## SrCuMnGe₂ (space group No. 119)
DFT-LDA results
volume of the conventional unit cell: 176.5 Å³
number of atoms in the cell: 10
volume per atom: 17.65 Å³

## GePoO4 (space group I41/a)
r2SCAN meta-GGA results
volume of the conventional unit cell: 283.4 Å³
number of formula units Z: 4
volume per atom: 11.81 Å³